r2SCAN run on Na3LiTeO5 [P-1] finished: mean Bader basin volume (Na) = 8.1 Å³, mean Bader basin volume (Li) = 3.2 Å³, mean Bader basin volume (Te) = 8.8 Å³, mean Bader basin volume (O) = 16.1 Å³
r2SCAN run on CaCd₂ [Imma] finished: mean Bader basin volume (Ca) = 16.0 Å³, mean Bader basin volume (Cd) = 31.2 Å³
r2SCAN+rVV10 run on C₈H₁₇ClF₂N₃O₂P [P1̄] finished: mean Bader basin volume (C) = 7.8 Å³, mean Bader basin volume (H) = 6.3 Å³, mean Bader basin volume (P) = 3.3 Å³, mean Bader basin volume (O) = 17.7 Å³, mean Bader basin volume (N) = 14.3 Å³, mean Bader basin volume (Cl) = 31.5 Å³
r2SCAN run on PbP₇ [P2₁/c] finished: mean Bader basin volume (Pb) = 29.7 Å³, mean Bader basin volume (P) = 21.5 Å³
r2SCAN+rVV10 run on C18H36Cl4N8O6Pt [P-1] finished: mean Bader basin volume (N) = 13.6 Å³, mean Bader basin volume (H) = 6.0 Å³, mean Bader basin volume (Pt) = 13.6 Å³, mean Bader basin volume (C) = 8.5 Å³, mean Bader basin volume (O) = 14.7 Å³, mean Bader basin volume (Cl) = 29.4 Å³
r2SCAN+rVV10 run on PbN2S2 [P212121] finished: mean Bader basin volume (Pb) = 25.0 Å³, mean Bader basin volume (N) = 15.1 Å³, mean Bader basin volume (S) = 21.5 Å³
r2SCAN run on Y₂Ni₃Al₉ [C2/c] finished: mean Bader basin volume (Y) = 15.5 Å³, mean Bader basin volume (Ni) = 25.1 Å³, mean Bader basin volume (Al) = 12.6 Å³
r2SCAN run on Rb₃CmV₂O₈ [P3̄m1] finished: mean Bader basin volume (Rb) = 25.8 Å³, mean Bader basin volume (Cm) = 17.3 Å³, mean Bader basin volume (V) = 7.5 Å³, mean Bader basin volume (O) = 17.8 Å³
r2SCAN run on Rb₂TlInF₆ [Fm3̄m] finished: mean Bader basin volume (Rb) = 29.6 Å³, mean Bader basin volume (Tl) = 26.9 Å³, mean Bader basin volume (In) = 11.0 Å³, mean Bader basin volume (F) = 17.8 Å³
r2SCAN+rVV10 run on ordered MoSe₁.₅S₀.₅ [P3m1] finished: mean Bader basin volume (Mo) = 13.4 Å³, mean Bader basin volume (Se) = 23.6 Å³, mean Bader basin volume (S) = 21.9 Å³
r2SCAN run on β-protactinium hydride [Pm3̄n] finished: mean Bader basin volume (Pa) = 19.2 Å³, mean Bader basin volume (H) = 6.2 Å³
r2SCAN+rVV10 run on FrBaAs [Pnma] finished: mean Bader basin volume (Fr) = 44.0 Å³, mean Bader basin volume (Ba) = 30.9 Å³, mean Bader basin volume (As) = 48.6 Å³
r2SCAN run on Mg6Ir2Cu [P-3m1] finished: mean Bader basin volume (Mg) = 6.2 Å³, mean Bader basin volume (Ir) = 44.9 Å³, mean Bader basin volume (Cu) = 21.3 Å³
r2SCAN run on La₂PdZn₃Ge₄ [P4̄m2] finished: mean Bader basin volume (La) = 22.5 Å³, mean Bader basin volume (Pd) = 20.3 Å³, mean Bader basin volume (Zn) = 15.3 Å³, mean Bader basin volume (Ge) = 21.2 Å³
r2SCAN+rVV10 run on Sr₂Mg₂As₃ [C2/m] finished: mean Bader basin volume (Sr) = 19.9 Å³, mean Bader basin volume (Mg) = 7.0 Å³, mean Bader basin volume (As) = 42.1 Å³
r2SCAN run on MgZr₂S₄ [P2/m] finished: mean Bader basin volume (Mg) = 5.7 Å³, mean Bader basin volume (Zr) = 13.2 Å³, mean Bader basin volume (S) = 27.3 Å³
r2SCAN run on Mg₅Pt₂Bi₂ [Cmce] finished: mean Bader basin volume (Mg) = 6.7 Å³, mean Bader basin volume (Pt) = 36.2 Å³, mean Bader basin volume (Bi) = 45.3 Å³
r2SCAN run on Ba₂PtAuAl₄ [Amm2] finished: mean Bader basin volume (Ba) = 29.3 Å³, mean Bader basin volume (Pt) = 39.4 Å³, mean Bader basin volume (Au) = 37.4 Å³, mean Bader basin volume (Al) = 16.0 Å³
r2SCAN run on Mg₅In₄Sn [P4/mmm] finished: mean Bader basin volume (Mg) = 8.2 Å³, mean Bader basin volume (In) = 37.4 Å³, mean Bader basin volume (Sn) = 37.9 Å³
r2SCAN run on Tl₄UO₂(PO₄)₂ [P4₂/nmc] finished: mean Bader basin volume (Tl) = 29.0 Å³, mean Bader basin volume (U) = 14.8 Å³, mean Bader basin volume (P) = 2.9 Å³, mean Bader basin volume (O) = 16.1 Å³
r2SCAN+rVV10 run on Rb₂GeOSe₂ [C2/m] finished: mean Bader basin volume (Rb) = 29.8 Å³, mean Bader basin volume (Ge) = 12.9 Å³, mean Bader basin volume (O) = 20.4 Å³, mean Bader basin volume (Se) = 43.0 Å³
r2SCAN run on MgTiAu₄ [P4/mmm] finished: mean Bader basin volume (Mg) = 5.5 Å³, mean Bader basin volume (Ti) = 9.9 Å³, mean Bader basin volume (Au) = 22.0 Å³
r2SCAN run on Li₆CuF₁₂ [R3̄] finished: mean Bader basin volume (Li) = 3.0 Å³, mean Bader basin volume (Cu) = 6.0 Å³, mean Bader basin volume (F) = 13.7 Å³
r2SCAN run on CsY(BH4)4 [I41/a] finished: mean Bader basin volume (Cs) = 40.9 Å³, mean Bader basin volume (Y) = 13.6 Å³, mean Bader basin volume (B) = 4.0 Å³, mean Bader basin volume (H) = 11.2 Å³